Computed values

When MgBa2Te3 (Pnma) (compare: mixture) is calculated with DFT-LDA, the volume V calculated within the local density approximation (LDA) is 34.82 Å³ per atom and the LDA formation energy is -1.511 eV/atom.